First-principles data

According to r2SCAN, the (001) surface of OsPtAl2 in P4/mmm has a work function of 4.31 eV.